According to r2SCAN, Ba2MgSn4Zn3 (space group #115) has an energy above hull of 8 meV/atom, a cohesive energy of 2.82 eV/atom, a states at Fermi level of 0.23 per eV per atom, an unenhanced Sommerfeld coefficient of 5.4 mJ/(mol K²), a density of 6.10 g/cm³ and a formation energy with spin-orbit coupling of -0.497 eV/atom. According to r2SCAN+rVV10, Bi5In4Sr5 (space group #104) has an energy above hull of 33 meV/atom, a cohesive energy of 3.11 eV/atom, a states at Fermi level of 0.63 per eV per atom, an unenhanced Sommerfeld coefficient of 20.7 mJ/(mol K²), a density of 6.93 g/cm³ and a formation energy with spin-orbit coupling of -0.757 eV/atom. According to PBEsol+DMFT, Hf2Co4Ga3 (space group C2/m) has an electronic heat capacity coefficient γ of 39.978 mJ/(mol K²). According to PBEsol+DMFT, L12 Co3Nb (space group #221) has an electronic heat capacity coefficient γ of 12.360 mJ/(mol K²). At the r2SCAN level, TaNi2P (space group Pnma) shows an energy above hull of 11 meV/atom, a cohesive energy of 5.81 eV/atom, a states at Fermi level of 0.19 per eV per atom, an unenhanced Sommerfeld coefficient of 1.76 mJ/(mol K²), a density of 11.21 g/cm³ and a formation energy with spin-orbit coupling of -0.640 eV/atom. According to r2SCAN, Eu2PdZn (space group #26) has an energy above hull of 0.0 meV/atom, a cohesive energy of 3.01 eV/atom, a states at Fermi level of 0.64 per eV per atom, an unenhanced Sommerfeld coefficient of 6.00 mJ/(mol K²) and a density of 7.51 g/cm³. At the r2SCAN level, LaMg2P2 (space group #164) shows an energy above hull of 0.0 meV/atom, a cohesive energy of 3.98 eV/atom, a states at Fermi level of 0.33 per eV per atom, an unenhanced Sommerfeld coefficient of 3.90 mJ/(mol K²) and a density of 3.71 g/cm³. At the PBEsol+DMFT level, AgRh2Sc (space group #123) shows an electronic heat capacity coefficient γ of 16.640 mJ/(mol K²). According to r2SCAN, Sc3Hf3FeAs2 (space group P-62m) has an energy above hull of 79 meV/atom, a cohesive energy of 5.32 eV/atom, a states at Fermi level of 0.59 per eV per atom, an unenhanced Sommerfeld coefficient of 12.51 mJ/(mol K²), a density of 8.21 g/cm³ and a formation energy with spin-orbit coupling of -0.702 eV/atom. According to r2SCAN+rVV10, CeKTe6Th (space group #38) has an energy above hull of 23 meV/atom, a cohesive energy of 4.21 eV/atom, a states at Fermi level of 0.40 per eV per atom, an unenhanced Sommerfeld coefficient of 8.55 mJ/(mol K²), a density of 6.12 g/cm³ and a formation energy with spin-orbit coupling of -1.252 eV/atom. According to r2SCAN+DMFT at 600 K with a fixed double counting, NiPt (space group #51) (double counting: fixed, bands: r2scan, kelvin: 600) has a magnetic ions' share of the states at the poorer edge of the gap by DMFT, taken as 0 if there is no gap or a wide band sets it of 0.00 % and an electronic heat capacity coefficient by DMFT of 14.8 mJ/(mol K²). When Pt0.5Ni0.5 (alloy, disordered fcc, Fm-3m) is measured, the Sommerfeld coefficient is 12.81 mJ/(mol K²) (polycrystal, disordered, low-temperature specific heat). According to PBEsol+DMFT, FeSn (space group #191) (in the unit cell of FeGe) has an electronic heat capacity coefficient γ of 29.98 mJ/(mol K²).